Simulation summary

Calculations on tetragonal InGa3Te4 in I422, tetragonal with DFT-LDA yield a unit cell volume of 433.9 Å³ and a number of formula units Z of 2. With r2SCAN meta-GGA, we obtain for monoclinic Ba2V4Te3O18 in C2/c, monoclinic a unit cell volume of 1650 Å³, a number of atoms in the cell of 108 and a volume per atom of 15.28 Å³. With r2SCAN meta-GGA, we obtain for rhombohedral Sr2CaPd2 in R-3, rhombohedral a unit cell volume (hexagonal axes) of 1319 Å³ and a number of atoms in the cell of 45. Calculations on triclinic Sr5Co2TaO10 in P1, triclinic with PBE+U yield a unit cell volume (Z = 1) of 275.8 Å³. With rev-vdW-DF2, we obtain for CdPbO2 in P4mm a unit cell volume (Z = 1) of 71.36 Å³. Calculations on scheelite-type CaMoO4 in I41/a with PET-MAD-S 1.6 (machine-learned potential) yield a unit cell volume of 311.6 Å³ and a number of formula units Z of 4. With r2SCAN+rVV10, we obtain for tetragonal RbBaNpS4 in I4mm, tetragonal a unit cell volume (14 atoms) of 425.2 Å³. Calculations on orthorhombic LiSc2HfO2N2 in Pmmm, orthorhombic with r2SCAN meta-GGA yield a unit cell volume (8 atoms) of 85.52 Å³. With r2SCAN meta-GGA, we obtain for V4C2AsS in P-6m2 a unit cell volume of 91.84 Å³ and a number of atoms in the cell of 8. Calculations on Tl2WBr6 in Fm-3m with MACE-MPA-0 (machine-learned potential) yield a unit cell volume of 1195 Å³ and a number of formula units Z of 4. With r2SCAN+rVV10, we obtain for Tl2CuIrCl6 in R3 a unit cell volume (hexagonal axes, Z = 3) of 714.6 Å³ and a volume per atom of 23.82 Å³. Calculations on tetragonal MoRu8 in I4/mmm, tetragonal with DFT (PBEsol) yield a unit cell volume of 244.3 Å³, a number of atoms in the cell of 18 and a volume per atom of 13.57 Å³.